First-principles data

1. Na2Np2O7 (C2/m), Mössbauer hyperfine parameters of 237Np: r²SCAN average Mössbauer isomer shift (IS) referenced to NpAl2 -54 mm/s